First-principles data

We ran r²SCAN+rVV10 shifted to the HSE06 gap on CsHg2VCl8 (space group P-1, no. 2) and found that its refractive index in the long-wavelength limit is 1.82, its clamped-ion dielectric permittivity ε(∞) is 3.32, its refractive index n (λ = 589 nm) is 1.86, its long-wavelength birefringence is 0.121, its Δn(589 nm) is 0.135 and its constringence is 27.
We ran r²SCAN+rVV10 on ReO3F (space group P2/c) and found that its hole effective mass along [10−1] is 6.2 m_0, its m*h,b is 29 m_0 and its hole effective mass mh* at 24° to the [101] axis is 34 m_0.
When BaSrAuSb (space group F-43m, no. 216) is calculated with PET-OMAD-S (machine-learned potential), the volume per atom is 31 Å³/atom.
When BiMgO2F (space group P4mm, no. 99) (calculated at 600 K) is calculated with r²SCAN+rVV10, the κ-weighted median phonon group velocity for transport along the most conductive direction is 2.2 km s⁻¹ and the κ-weighted median phonon lifetime for transport along the most conductive direction is 6.3 ps.
When MnOF (space group C2/m, no. 12) (calculated at 600 K) is calculated with r²SCAN+U, the lattice thermal conductivity along the a axis is 2.6 W/mK, the b-axis lattice thermal conductivity is 9.0 W/mK and the κ_lat (c axis) is 10 W/mK.
We ran r²SCAN on TiSn9O20 (space group C2/m) and found that its C11 is 409 GPa, its C12 is 123 GPa, its C13 is 180 GPa, its C22 is 427 GPa, its C23 is 41.6 GPa and its C33 is 399 GPa.
We ran r²SCAN+rVV10 on RbTl2Bi (space group Fm-3m, no. 225) and found that its shear elastic modulus is 6 GPa and its elastic modulus is 18 GPa.
When zirconium trisulfide (space group Cmcm, no. 63) is calculated with r²SCAN+D3(BJ), the volume per atom is 21 Å³/atom.
We ran r²SCAN on Zr3Ir2NiZnAl2 (space group Amm2, no. 38) and found that its volume per atom is 17 Å³/atom.
When magnesium zirconate (space group R32, no. 155) is calculated with HSE06+BSE, the binding energy E_bind of the lowest momentum-direct exciton is 0.935 eV, the energy of the first bright exciton is 4.308 eV and the real part of the complex refractive index at 589 nm with excitonic effects is 2.042.
We ran r²SCAN on VCoNi2 (space group P4/mmm, no. 123) and found that its spectral extent of optical hyperbolicity is 0.00 eV and its interband ε2 averaged over 800–2500 nm is 52.
We ran r²SCAN on strontium hexaluminate (space group P63mc, no. 186) and found that its spontaneous polarization is 5.3 μC/cm2, its ferroelectric switching barrier (upper bound) is 0.6 meV per atom, its polar double-well depth (upper bound) is 0.6 meV per atom, its upper bound on the ideal switching field is 3.2 MV/cm and its energy of the nonpolar reference structure relative to the polar phase is 0.6 meV per atom.
We ran r²SCAN on Pd2Cu3Zn3 (space group Pmmm, no. 47) and found that its 4d orbital population per Pd atom (occupied states) is 9.5, its barycentre of the filled part of the Pd 4d band referenced to the Fermi energy is -3.59 eV, its 3d orbital population per Cu atom (occupied states) is 9.8, its barycentre of the filled part of the Cu 3d band referenced to the Fermi energy is -3.09 eV, its 3d orbital population per Zn atom (occupied states) is 10 and its barycentre of the filled part of the Zn 3d band referenced to the Fermi energy is -7.72 eV.
We ran r²SCAN+rVV10 on C3H10Br3NSn (space group P21, no. 4) and found that its me* is 0.85 m_0.
When a-Ga0.3Ge0.14As0.06Te0.5 is calculated with r²SCAN+rVV10 (remark: a learned potential made the glass), the site-averaged As Born charge is -0.87 e, the site-averaged Ga Born charge is 2.31 e, the site-averaged Ge Born charge is 1.65 e and the site-averaged Te Born charge is -1.75 e.
When Zr3NbSe8 (space group R-3m, no. 166) is calculated with r²SCAN+rVV10, the computed VBM–CBM gap is 0.0 eV.
We ran r²SCAN on TiAgAl (space group Imma) and found that its electric field gradient Vzz at Ti is -0.56 ×10²¹ V/m², its EFG asymmetry (Ti) is 0.98, its magnitude of e²qQ/h at the Ti site is 3.37 MHz, its highest nuclear quadrupole resonance frequency of titanium is 0.648 MHz, its electric field gradient Vzz at Ag is -3.81 ×10²¹ V/m² and its EFG asymmetry (Ag) is 0.94.
When the rhombohedral InSe (0001)/hexagonal BaAgP (0001) heterojunction is calculated with r²SCAN+rVV10 with HSE06 band edges, the ΔEv (InSe relative to BaAgP) is -1.67 eV and the ΔEc (InSe relative to BaAgP) is -1.28 eV.
We ran diffusion Monte Carlo on cohesion (with LDA's fixed nodes, against r²SCAN) on Sr3B2N4 (space group Pm-3m, no. 221) and found that its DMC correction to the cohesive energy is -0.08 eV/atom.
When PdTe3Se2 (space group P2/m) is calculated with v2-sregTM, the D(E) averaged from about 0.4 eV below to about 0.4 eV above EF is 0.392 states/eV per atom.
We ran r²SCAN+rVV10 on ordered CsI0.6Br0.4 (space group C2/m, no. 12) and found that its hull distance is 46 meV per atom, its atomisation energy per atom is 2.98 eV/atom, its crystal density is 3.82 g/cm^3 and its ΔEf with SOC is -1.851 eV/atom.
We ran r²SCAN+U on Ba3Mn2TiO9 (space group P63/mmc, no. 194) and found that its magnitude of e²qQ/h at the Ti site is 6.11 MHz and its highest nuclear quadrupole resonance frequency of titanium is 1.31 MHz.
When LuAP (space group Imma, no. 74) is calculated with r²SCAN shifted to the HSE06 gap, the index of refraction for a-polarized light (589 nm) is 1.96, the index of refraction for b-polarized light (589 nm) is 1.92 and the refractive index at 589 nm for light polarized along c is 1.98. As measured, LuAlO3 (Pnma) has a refractive index of 1.94 (298 K, Ce-activated) and a refractive index of 1.94 (single crystal, at 365 nm, Ce-activated).
We ran r²SCAN+rVV10 on Sr2Bi2O2Te3 (space group C2/m, no. 12) (calculated at 300 K) and found that its lattice thermal conductivity along the a axis is 0.90 W/mK, its b-axis lattice thermal conductivity is 2.5 W/mK and its κ_lat (c axis) is 1.1 W/mK.